Computed values

* 2H-moly disulfide, neutral antisite Mo on the S sublattice, 24-atom cell: r2SCAN+rVV10 net spin moment of the cell 2 μB, largest spin moment on one atom 1.830 μB